Within SevenNet-0 (machine-learned potential), Li₂GeO₃ (lithium metagermanate) (space group P2₁2₁2₁) is found to have a volume of the conventional unit cell (Z = 4) of 277.2 Å³ and a volume per atom of 11.55 Å³.
Within MACE-MPA-0 (machine-learned potential), YWN₂ (space group Pnma) is found to have a volume of the conventional unit cell of 194.8 Å³, a number of formula units Z of 4 and a volume per atom of 12.17 Å³.
Within HSE12s, InGaPBi (space group P3m1) is found to have a volume of the conventional unit cell of 114.0 Å³ and a number of atoms in the cell of 4.
Within r²SCAN+rVV10, Zr₂Co₂Ag (space group P4/mbm) is found to have a volume of the conventional unit cell of 159.9 Å³, a number of atoms in the cell of 10 and a volume per atom of 15.99 Å³.
Within rev-vdW-DF2, FeSe (iron selenide) (space group Pnma) is found to have a volume of the conventional unit cell of 111.7 Å³ and a number of atoms in the cell of 8.
TiPt₂S₂Se₄ (space group C2/m) was studied in HSE06+D3(BJ), where its volume of the conventional unit cell (Z = 2) equals 352.1 Å³ and its volume per atom equals 19.56 Å³.
Within GGA-PBEsol, NaLi2Rh3S6 (space group R-3) is found to have a volume of the conventional unit cell (hexagonal axes) of 583.6 Å³ and a number of atoms in the cell of 36.
Within r²SCAN+U, Ca₂CoVO₆ (space group P2₁/m) is found to have a volume of the conventional unit cell (20 atoms) of 215.4 Å³ and a volume per atom of 10.77 Å³.
Within r²SCAN, MgPd₄Zn₈ (space group I4/mmm) is found to have a volume of the conventional unit cell (26 atoms) of 401.7 Å³.
Zr6Co16Al7 (space group Fm-3m) was studied in r²SCAN, where its volume of the conventional unit cell equals 1593 Å³ and its number of formula units Z equals 4.
Within r²SCAN, Sr₃P₂ (strontium phosphide) (space group P3̄m1) (remark: doubtful: it relaxed to a cell whose proportions differ from the given one's by over 8%) is found to have a volume of the conventional unit cell of 157.9 Å³, a number of formula units Z of 1 and a volume per atom of 31.58 Å³.
Within Stillinger-Weber (force field), Zn₅S₃Se₂ (space group I4̄m2) is found to have a volume of the conventional unit cell of 420.5 Å³ and a number of formula units Z of 2.
MnPd₃Pt₄ (space group I4/mmm) was studied in r²SCAN, where its volume of the conventional unit cell equals 240.2 Å³, its number of formula units Z equals 2 and its volume per atom equals 15.01 Å³.
K₂TlCuBr₄ (space group Cmcm) was studied in r²SCAN+rVV10, where its volume of the conventional unit cell (32 atoms) equals 1014 Å³ and its volume per atom equals 31.69 Å³.
PtPd₂ (space group P3̄m1) was studied in r²SCAN, where its volume of the conventional unit cell (3 atoms) equals 44.99 Å³ and its volume per atom equals 15.00 Å³.
antifluorite potassium oxide (space group Fm3̄m) was studied in PET-MAD-S 1.6+D3(BJ) (machine-learned potential), where its volume of the conventional unit cell (Z = 4) equals 251.1 Å³ and its volume per atom equals 20.93 Å³.
CsBe4As3 (space group P4/mmm) was studied in PBEsol+D3, where its volume of the conventional unit cell equals 143.6 Å³, its number of formula units Z equals 1 and its volume per atom equals 17.95 Å³.
Within GGA-PBEsol, InOF (indium oxyfluoride) (space group P2₁/c) is found to have a volume of the conventional unit cell of 151.9 Å³ and a number of formula units Z of 4.
Zn₆O₄SeS (space group P3̄m1) was studied in SevenNet-0 (machine-learned potential), where its volume of the conventional unit cell (Z = 1) equals 147.5 Å³.
fluorite-type tin dioxide was studied in MS-PBEl, where its volume of the conventional unit cell (Z = 4) equals 132.9 Å³.
PbZnS2 (space group R3m) was studied in rev-vdW-DF2, where its volume of the conventional unit cell (hexagonal axes) equals 315.0 Å³, its number of formula units Z equals 3 and its volume per atom equals 26.25 Å³.
Within r²SCAN, Rb₂ZnAlAs₂Br (space group P3m1) is found to have a volume of the conventional unit cell (Z = 1) of 201.2 Å³.
CsRhAuAs (space group P4/nmm) was studied in r²SCAN, where its volume of the conventional unit cell equals 212.1 Å³, its number of formula units Z equals 2 and its volume per atom equals 26.51 Å³.
Cu₃PtCd₈ (space group Pm3̄m) was studied in HSE, where its volume of the conventional unit cell (Z = 1) equals 253.0 Å³.
Within r²SCAN+rVV10, Li₂AlB₄ (space group R3̄m) is found to have a volume of the conventional unit cell (hexagonal axes, Z = 3) of 215.9 Å³ and a volume per atom of 10.28 Å³.
Cr₂Ni (space group Fmmm) was studied in GGA-PBEsol, where its volume of the conventional unit cell equals 130.1 Å³ and its number of atoms in the cell equals 12.
Within PET-MAD-S 1.6 (machine-learned potential), γ-tellurium dioxide is found to have a volume of the conventional unit cell of 188.3 Å³, a number of atoms in the cell of 12 and a volume per atom of 15.69 Å³.
Co₂NbTe₆ (space group P6₃/mcm) was studied in r²SCAN+rVV10, where its volume of the conventional unit cell equals 501.3 Å³, its number of formula units Z equals 2 and its volume per atom equals 27.85 Å³.
Ac₂ZnSnO₆ (space group P2₁/c) was studied in r²SCAN, where its volume of the conventional unit cell equals 273.8 Å³, its number of atoms in the cell equals 20 and its volume per atom equals 13.69 Å³.
Within r²SCAN, SrPd2As2 (space group I4/mmm) is found to have a volume of the conventional unit cell (Z = 2) of 199.3 Å³ and a volume per atom of 19.93 Å³.
GeAs₂STe₃ (space group Imm2) was studied in rSCAN, where its volume of the conventional unit cell (14 atoms) equals 383.3 Å³.
LiCuAl₂S₄ (space group I4̄) was studied in HSE, where its volume of the conventional unit cell (Z = 2) equals 305.3 Å³ and its volume per atom equals 19.08 Å³.